First-principles data

InSbSe3 (Pnma), In 3d5/2 core level by HSE06 hybrid DFT => EB referred to the valence-band maximum (VBM) 440.92 eV
In₆WO₁₂ (R3̄, rhombohedral), O(1s) photoemission peak, reference: IrO2, in space group 136 by r2SCAN meta-GGA => EB referred to the valence-band maximum (VBM) 527.77 eV, BE shift -2.23 eV, ΔBE (initial-state contribution) -3.47 eV, screening correction to the initial-state core-level shift 1.24 eV